First-principles data

Calculations on In4 Pd5 Zn1 (P4/mmm) with DFT-r2SCAN yield an ε″ (interband, 3 eV) of 8.1 and an ε″ (interband, 5 eV) of 6.8.
Calculations on As3 Cu1 Sn2 (Cc) (at 300 K) with r²SCAN+rVV10 yield a median MFP of heat-carrying phonons of 180 nm, a median vg (heat carriers) of 2.1 km s⁻¹ and a κ-weighted median phonon relaxation time of 85 ps.
Calculations on amorphous Si33Se67 with r²SCAN+rVV10 (remark: a learned potential made the glass) yield a material density of 3.247 g/cm3, an E of 12.013 GPa, an average CN of 2.663, an average bond length of 2.292 angstrom and a per-atom formation energy of -0.390 eV atom⁻¹.
Calculations on BaLu2O4 (Pnma) (at 300 K) with DFT-r2SCAN yield a median group speed of heat-carrying modes in the direction of best heat conduction of 2.0 km s⁻¹ and a median lifetime of heat-carrying phonons along the direction of highest thermal conductivity of 8.4 ps.
Calculations on Ge1 Si5 (Cmc21) with DFT-HSE06 yield a calculated minimum direct energy gap of 1.096 eV.
Calculations on a (010)-oriented surface of B3 Cr1 V1 (Cmcm) (Cr termination above B) with DFT-r2SCAN yield a displacement of surface chromium atoms away from the middle of the slab of 0.04 angstrom.
Calculations on Au1 Cu4 Sb1 (F-43m) with PET-OMat-S (machine-learned potential) yield a Voigt–Reuss–Hill shear modulus of 34.85 GPa, a VRH-averaged elastic modulus E of 95.18 GPa, an elastic stiffness constant C11 of 154.6 GPa, an elastic stiffness constant C12 of 99.46 GPa, an elastic stiffness constant C44 of 40.75 GPa and an isotropic Poisson ratio (VRH) of 0.365.
Calculations on ordered Hg0.5Zn0.5S (R3m) with DFT-r2SCAN yield an electric field gradient (EFG) Vzz at zinc nuclei of -0.98 ×10²¹ V/m², a Zn-site field-gradient asymmetry parameter of 0.00, an unsigned quadrupole coupling constant (QCC) of Zn of 2.90 MHz and a highest ν_NQR(Zn) of 0.869 MHz.
Calculations on platinum digermanide (PtGe2) (Pnnm) with DFT (LDA) yield a DOS near EF (about ±0.2 eV) of 0.349 states/eV per atom.
With DFT-r2SCAN, we obtain for KNbMoO6 (P3) a cell volume per atom of 15.6 Å3/atom.
With DFT-r2SCAN, we obtain for Cs1 F8 P2 Rb1 (C2) (on the lattice of CsRbAs2F8) (remark: without LO-TO splitting) an ω_max(Γ) of 796 cm^-1.
With DFT-r2SCAN, we obtain for a chemically disordered alloy of CuGaxFe1−xS2 (x = 0.25) (I-42d) a formation energy from the elements of -0.58 eV atom⁻¹.